DFT results

HSE06 run on NbNi5 (Cmmm) finished: lowest optical phonon at the zone centre (negative if imaginary) = 158.3 cm⁻¹
r2SCAN run on ClF3H2Na2 (Pm), under biaxial strain of +4.5% in the (001) plane finished: lowest optical phonon at the zone centre (negative if imaginary) = 62.12 cm⁻¹
r2SCAN run on rutile niobium dioxide, under 2.5 GPa finished: lowest optical phonon at the zone centre (negative if imaginary) = 98.91 cm⁻¹
PBEsol run on BeS4TeZn4 (R3m) finished: lowest optical phonon at the zone centre (negative if imaginary) = 35.05 cm⁻¹
PBEsol run on Al6CuSi2 (P-62m) finished: lowest optical phonon at the zone centre (negative if imaginary) = 121.8 cm⁻¹, resistivity from phonons at 300 K (in the basal plane) = 13.05 μΩ cm, resistivity from phonons at 300 K (along c) = 9.226 μΩ cm, electron-phonon coupling constant λ = 0.521, electrons' mean free path at 300 K = 8.995 nm
HSE06 run on MoPt2 (Immm) finished: lowest optical phonon at the zone centre (negative if imaginary) = 112.7 cm⁻¹
HSE12 run on cubic PbTiO3 (Pm-3m) finished: lowest optical phonon at the zone centre (negative if imaginary) = -177.3 cm⁻¹
PBEsol run on BaCaIn2O2Sr4 (I4/mmm), applied [001]–[100] shear of +2.25% finished: lowest optical phonon at the zone centre (negative if imaginary) = 13.01 cm⁻¹
r2SCAN run on AuCuIn2O4 (P-6m2), under 4 GPa finished: lowest optical phonon at the zone centre (negative if imaginary) = 31.19 cm⁻¹
r2SCAN+D3(BJ)-ATM run on Ca2CdO6Se (R-3) finished: lowest optical phonon at the zone centre (negative if imaginary) = 126.5 cm⁻¹, mean electronic relative permittivity = 4.081, long-wavelength refractive index (mean over directions) = 2.020, birefringence (extraordinary less ordinary index) = -0.028
SevenNet-0 (machine-learned potential) run on Ni4Pt (I4/m), uniaxial [110] strain of -4.5%, laterally clamped finished: lowest optical phonon at the zone centre (negative if imaginary) = 136.4 cm⁻¹
GFN1-xTB (tight binding) run on wurtzite InP (P63mc), -0.8% uniaxial strain along [11-20] finished: lowest optical phonon at the zone centre (negative if imaginary) = 45.57 cm⁻¹
HSE06 run on Pt2CoNi (C2/m) finished: lowest optical phonon at the zone centre (negative if imaginary) = 122.4 cm⁻¹
HSE06+D3(BJ) run on tungsten thiotetrachloride (P-1), under 2 GPa finished: lowest optical phonon at the zone centre (negative if imaginary) = 58.24 cm⁻¹
PBEsol run on CdF6Li2 (Fm-3m) finished: lowest optical phonon at the zone centre (negative if imaginary) = -224.6 cm⁻¹
PET-OMat-S (machine-learned potential) run on CoMoRu4 (R3), under biaxial strain of -0.8% in the (0001) plane finished: lowest optical phonon at the zone centre (negative if imaginary) = 143.7 cm⁻¹
SevenNet-0 (machine-learned potential) run on Cd2Cl7K3 (I4/mmm) finished: lowest optical phonon at the zone centre (negative if imaginary) = -31.45 cm⁻¹
optB88-vdW run on Mn3Rh (Pm-3m), +2.25% biaxial strain in the (001) plane finished: lowest optical phonon at the zone centre (negative if imaginary) = 38.07 cm⁻¹
PBEsol run on Ga2Al5As7 (R3m) finished: lowest optical phonon at the zone centre (negative if imaginary) = 36.54 cm⁻¹
SG4 run on MgCd2HgTe4 (P-42m) finished: lowest optical phonon at the zone centre (negative if imaginary) = 20.35 cm⁻¹
PBEsol run on Ag3Cu2 (Immm) finished: lowest optical phonon at the zone centre (negative if imaginary) = 71.83 cm⁻¹
MACE-MPA-0 (machine-learned potential) run on NaScTa2O6 (Fm-3m) finished: lowest optical phonon at the zone centre (negative if imaginary) = -269.7 cm⁻¹
PBEsol run on Co3Ga2Al (P4/mmm) finished: lowest optical phonon at the zone centre (negative if imaginary) = 135.0 cm⁻¹
HSE06+D3(BJ) run on SnMoS4 (Pm) finished: lowest optical phonon at the zone centre (negative if imaginary) = 52.05 cm⁻¹